DFT results

tetragonal cadmium orthosilicate (I4/mmm); DFT-HSE06; magnetic moment: 0.00 μB/formula unit
tetragonal K5C2N4Br (I4/mmm); r2SCAN+rVV10; magnetic moment: 0.00 μB/formula unit
β-bismuth iron oxide (Pnma); r2SCAN+U; magnetic moment: 0.00 μB/formula unit
cubic Tc2WV (Fm-3m); DFT-r2SCAN; magnetic moment: 0.29 μB/formula unit